Computed values

monoclinic LiVO3 [C2/c]
functional: DFT (PBEsol)
conventional cell volume: 460.5 Å³
number of atoms in the cell: 40

Pb2Rb2O3 [I213]
functional: r2SCAN meta-GGA
cell volume V: 673.4 Å³
number of atoms in the cell: 28

CrPCl [P-6m2]
functional: rev-vdW-DF2
conventional cell volume: 120.8 Å³
number of atoms in the cell: 6

Cu4CsS3 [P4/mmm]
functional: r2SCAN meta-GGA
unit cell volume (Z = 1): 151.0 Å³
volume per atom: 18.87 Å³

ceria (CeO2) [Fm-3m]
functional: HSE06 hybrid DFT
unit cell volume (12 atoms): 157.0 Å³
volume per atom: 13.08 Å³

Sn2HfGeO8 [Pmmm]
functional: DFT (PBEsol)
cell volume: 139.5 Å³
number of formula units Z: 1
volume per atom: 11.63 Å³

SnHgAu2 [P-6m2]
functional: MACE-MPA-0 (machine-learned potential)
volume of the unit cell (Z = 3): 287.2 Å³

CaNaSb [F-43m]
functional: N12
unit cell volume (Z = 4): 389.8 Å³

HfGe [Fm-3m]
functional: DFT (PBEsol)
unit cell volume (Z = 4): 154.4 Å³
volume per atom: 19.31 Å³

LiGaSe2 [Pna21]
functional: DFT (PBE)
volume of the conventional unit cell: 386.2 Å³
number of formula units Z: 4

Li2BiPF12 [P-1]
functional: r2SCAN meta-GGA
unit cell volume (Z = 1): 193.7 Å³

ZrCu2TlCl8 [P-1]
functional: r²SCAN+rVV10
volume of the unit cell (12 atoms): 307.9 Å³

TaMo2TiSe8 [Pmm2]
functional: r²SCAN+rVV10
cell volume V (12 atoms): 256.6 Å³

LaCoC [Cmcm]
functional: r²SCAN+rVV10
volume of the conventional unit cell (Z = 4): 214.4 Å³
volume per atom: 17.87 Å³

ordered Sr0.5Ca0.5TiO3 [Cmcm]
functional: r2SCAN meta-GGA
unit cell volume: 462.0 Å³
number of atoms in the cell: 40
volume per atom: 11.55 Å³

SnBiCu6 [P-6m2]
functional: GAM
unit-cell volume (Z = 1): 126.6 Å³
volume per atom: 15.83 Å³